Calculated properties

| formula | symmetry | case | theory | formation energy with Fermi level in mid gap [eV] |
|---|---|---|---|---|
| sodium lutetium sulfide | No. 166 | S(i), at the chemical potential limit most favorable to the defect | r²SCAN with HSE06 band edges | 1.74 |